Calculated properties

Crystal & Space group & Functional & Lowest optical-branch frequency at the BZ center (negative for an imaginary mode) [cm^-1] \\
\hline
Re₃Se₄Te₂ & P3̄m1, #164 & rVV10 & 16.53 \\